Crystal, Symmetry, Theory, Magnetic moment [μ_B/atom]
Sc6Cu2Sn, Immm, r²SCAN, 0.04